Within r2SCAN, Ta<sub>3</sub>Al (Pm-3n, no. 223) is found to have a unit cell volume (Z = 2) of 139.0 Å³ and a volume per atom of 17.38 Å³.
ScCo<sub>6</sub>Ge<sub>6</sub> (P6/mmm, no. 191) was studied in PBEsol, where its cell volume (13 atoms) equals 164.8 Å³ and its volume per atom equals 12.67 Å³.
kesterite MgCu<sub>2</sub>SnSe<sub>4</sub> was studied in PET-OMAD-S (machine-learned potential), where its unit-cell volume equals 376.9 Å³ and its number of atoms in the cell equals 16.
CuV<sub>8</sub>O<sub>20</sub> (C2, no. 5) was studied in r2SCAN, where its cell volume equals 735.4 Å³ and its number of formula units Z equals 2.
HfPd<sub>2</sub>Ni (I4/mmm, no. 139) was studied in HSE06, where its unit cell volume (8 atoms) equals 119.7 Å³.
Within PBEsol, Hf<sub>5</sub>ZrGa<sub>2</sub>N<sub>2</sub> (Amm2, no. 38) is found to have a unit-cell volume (20 atoms) of 322.9 Å³ and a volume per atom of 16.15 Å³.
Within r2SCAN, Ba3MgPa2O9 (P-3m1) is found to have a unit cell volume (15 atoms) of 240.3 Å³.
Zr3TiPt4Pd8 (I4/mmm) was studied in PET-OMAD-S (machine-learned potential), where its conventional cell volume (32 atoms) equals 493.9 Å³.